DFT results

| Formula | Symmetry | Functional | WGP ER (λ = 248 nm) [dB] | Optical transmission through the wire-grid polarizer (WGP) at 248 nm [%] |
|---|---|---|---|---|
| orthorhombic ThNiHg intermetallic | Cmcm, No. 63 | Meep, on r2SCAN | 24.3 | 49 |
| BiRuO4 | P21/c | Meep, on r2SCAN with the gap of HSE06 | 23.3 | 49 |
| tetragonal Tl2SnTe5 (thallium tin telluride) | I4/mcm, No. 140 | Meep, on r2SCAN+rVV10 | 25.4 | 50 |
| rhombohedral Bi3SbS6 | R3, No. 146 | Meep, on r2SCAN+rVV10 with the gap of HSE06 | 29.9 | 48 |